Simulation summary

Q: What does PBEsol+DMFT at 600 K with a fixed double counting give for Co8Ni5 (R-3m) (double counting: fixed, bands: pbesol, kelvin: 600)?
A: The magnetic-ion share of the DMFT DOS at the gap edge where that share is smaller (0 if gapless or if a wide band sets the gap) is 0.00 % and the mean persistent Co moment (DMFT) is 1.31 μ_B.